Simulation summary

formula; symmetry; method; reflectance at 450 nm [%]; reflectance at 550 nm [%]; reflectance at 633 nm [%]; reflectance at 650 nm [%]
LaNiZn2; Cmcm; r2SCAN; 57; 57; 53; 53
Sc2ZnAl3; Pmm2; r2SCAN; 45; 50; 53; 54
ordered Hf0.75Zr0.25; Imm2; r2SCAN; 57; 61; 56; 55
Ba2Ag3In5; P-4m2; r2SCAN; 58; 62; 57; 58
MgIrGa; I2_12_12_1; r2SCAN; 48; 51; 55; 56
Ni5Al6; Immm; r2SCAN; 40; 40; 44; 47
Ca2Ag5; Ibam; r2SCAN; 64; 76; 79; 79
ZnIn3; Pnma; r2SCAN; 87; 88; 88; 88
Ca2Rh3As2; C2/m; r2SCAN; 46; 45; 48; 49
La2NiAl10; I4/mmm; r2SCAN; 57; 60; 62; 62
MgZrSb2; Imm2; r2SCAN+rVV10; 46; 49; 47; 47
Pd2Zn5; C2/c; r2SCAN; 49; 66; 76; 77